First-principles data

[r2SCAN meta-GGA] (11-20)-oriented ZnMnS2 surface (P3m1, #156), outermost layer ZnMnS2, subsurface ZnMnS2: tensile surface stress averaged over directions = 0.2 N/m
[r2SCAN + SOC] Ag2Cu2TiS4 (I-42m, #121): undoped Seebeck coefficient with scattering by density of states (900 K) = 494 μV/K
[r2SCAN+rVV10] BeMoO4 (I-4, #82): shear modulus = 11 GPa, Young's modulus = 22 GPa
[DFT (PBEsol)] (110)-oriented V9Ir surface (C2/m, #12), 7.9-Å-thick slab: density of states within about 0.2 eV of the Fermi level = 1.350 states/eV per atom
[optB88-vdW] (10-10)-oriented Ca3IrIn3Ge2 surface (P-62m, #189), 19.0-Å-thick slab (remark: doubtful: it includes the strain energy of another functional's geometry): surface energy = 1.02 J/m2
[r2SCAN meta-GGA] Ca3Cu2O4Cl2 (I4/mmm, #139): electron density of states mass = 3.3 m_e, effective density of conduction states at 300 K = 1.5e+20 per cm³, distance to the next conduction band of its spin = 0.00 eV, hole mass = 0.51 m_e, hole density of states mass = 3.0 m_e, effective density of valence states at 300 K = 1.3e+20 per cm³
[r2SCAN+rVV10] AgBSe2 (C2/c): shear modulus = 15.2 GPa, Young's modulus = 38.4 GPa, Poisson ratio = 0.27, density = 5.84 g/cm³, hydrostatic bulk modulus = 12.2 GPa, universal anisotropy index = 5.9
[r2SCAN meta-GGA] MgZrP2 (R-3m, #166): formation energy = -1.08 eV/atom